Calculated properties

Q: What does r2SCAN meta-GGA give for MgPdTeO6 (P-31c)?
A: The per-atom electron population of the occupied O(2p) states is 5.0 and the VBM-referenced center of mass of the occupied O 2p partial DOS is -3.02 eV.

Task: estimate the r2SCAN meta-GGA result for orthorhombic Ti4Hf3As4 (#71).
Answer: per-atom electron population of the occupied As(4p) states 3.7 and occupied As 4p band centre relative to EF -4.25 eV

Task: estimate the r2SCAN meta-GGA result for Sc3Ru4Ga (P4/mmm).
Answer: per-atom electron population of the occupied Ga(4p) states 2.1 and occupied Ga 4p band centre relative to EF -3.33 eV

Task: estimate the r²SCAN+rVV10 result for rhombohedral In2BaBr6 (#146).
Answer: per-atom electron population of the occupied Ba(5p) states 6.0, VBM-referenced center of mass of the occupied Ba 5p partial DOS -12.56 eV, per-atom electron population of the occupied In(5s) states 1.4, VBM-referenced center of mass of the occupied In 5s partial DOS -3.23 eV, per-atom electron population of the occupied In(5p) states 1.2 and per-atom electron population of the occupied Br(4p) states 5.5